Calculated properties

1T-HfSe2 (space group P-3m1), electrons by PBEsol on HSE06 bands + spin-orbit coupling (remark: The power factor isn't converged with the carriers' mesh of wavevectors) → drift mobility along the a axis at 300 K 55 cm² V⁻¹ s⁻¹, carrier drift mobility in the c direction at 300 K 19 cm² V⁻¹ s⁻¹
cubic diamond (C), free holes by PBEsol on HSE06 bands + spin-orbit coupling → carrier drift mobility (300 K) 2500 cm² V⁻¹ s⁻¹, μ_w (300 K) 3100 cm² V⁻¹ s⁻¹, diffusivity at 300 K 65 cm²/s, momentum relaxation time at 300 K 720 fs, acoustic-phonon resistivity share ρ_ac/ρ to the nearest 5% 80, conductivity effective mass at 300 K 0.51 m_0
LiNbO3-type ZnSnO3 (space group R3c, No. 161), free holes by PBEsol on HSE06 bands + spin-orbit coupling (remark: At their thermal speed the carriers would travel less than 0.5 nm between collisions, so transport in bands, which the calculation assumes, doesn't hold) → drift mobility along the a axis at 300 K 2.8 cm² V⁻¹ s⁻¹, carrier drift mobility in the c direction at 300 K 1.8 cm² V⁻¹ s⁻¹
CaSnO3 (space group R-3, No. 148), free holes by PBEsol on HSE06 bands (remark: The power factor isn't converged with the carriers' mesh of wavevectors; At their thermal speed the carriers would travel less than 0.5 nm between collisions, so transport in bands, which the calculation assumes, doesn't hold) → carrier drift mobility (300 K) 1.7 cm² V⁻¹ s⁻¹, μ_w (300 K) 120 cm² V⁻¹ s⁻¹, diffusivity at 300 K 0.044 cm²/s, momentum relaxation time at 300 K 3.8 fs, acoustic-phonon resistivity share ρ_ac/ρ to the nearest 5% 10, conductivity effective mass at 300 K 3.8 m_0
2H-SiC (space group P63mc), holes by PBEsol on HSE06 bands + spin-orbit coupling → drift mobility along the a axis at 300 K 150 cm² V⁻¹ s⁻¹, carrier drift mobility in the c direction at 300 K 120 cm² V⁻¹ s⁻¹